{"compound": "FeCo7", "space_group": "Im-3m", "method": "r2SCAN", "total spin moment [μB per formula unit]": 16.30}